First-principles data

## Sm4Mg3Co2 (P2/m, No. 10)
DFT-r2SCAN results
largest spin moment within a sphere without 4f moments: 1.29 μB